With DFT-r2SCAN, we obtain for orthorhombic Y12Ni5Sn (space group Immm, orthorhombic) a volume of the conventional unit cell of 896.8 Å³ and a number of atoms in the cell of 36. Calculations on tetragonal InBN2 (space group P-4m2, tetragonal) with revTPSS yield a volume of the unit cell (Z = 1) of 40.24 Å³ and a volume per atom of 10.06 Å³. Calculations on LaY3Sc4Sb4 (space group I4mm) with DFT-r2SCAN yield a unit-cell volume of 635.0 Å³ and a number of formula units Z of 2. With DFT-r2SCAN, we obtain for CsAgCl2 (space group Pa-3) a volume of the unit cell (Z = 4) of 609.4 Å³. Calculations on monoclinic ZnRh2SiS6 (space group Cm, monoclinic) with r2SCAN+rVV10 yield a unit cell volume of 1403 Å³ and a number of formula units Z of 8. With DFT-r2SCAN, we obtain for rhombohedral Pd6Te (space group R-3m, rhombohedral) a conventional cell volume (hexagonal axes) of 333.9 Å³, a number of formula units Z of 3 and a volume per atom of 15.90 Å³. With DFT-r2SCAN, we obtain for cubic Lu2ZnSe4 (space group Fd-3m, cubic) a unit cell volume (Z = 8) of 1436 Å³ and a volume per atom of 25.65 Å³. Calculations on Ag2BiO3 (space group Pc) with MACE-MPA-0 (machine-learned potential) yield a unit cell volume of 381.4 Å³ and a number of atoms in the cell of 24. With DFT-r2SCAN, we obtain for monoclinic CsH2N (space group P2_1/m, monoclinic) a volume of the conventional unit cell of 142.7 Å³, a number of atoms in the cell of 8 and a volume per atom of 17.84 Å³. With rVV10, we obtain for Pb2Sb2STe4 (space group R3m) a conventional cell volume (hexagonal axes, 27 atoms) of 914.5 Å³. Calculations on triclinic BeSnBi2 (space group P-1, triclinic) with r2SCAN+rVV10 yield a unit cell volume (Z = 12) of 1359 Å³. With DFT-r2SCAN, we obtain for tetragonal Nb4W5 (space group I4/mmm, tetragonal) a unit cell volume (Z = 2) of 300.2 Å³ and a volume per atom of 16.68 Å³.